Calculated properties

Calculations on Al2Zn2Ca (I4/mmm) (pair: Al Zn) with PET-MAD, in a cluster expansion on structures that the potential relaxed and DFT didn't (remark: or higher) yield a temperature for complete loss of chemical long-range order from an MLIP cluster expansion (CE) of 4000 K.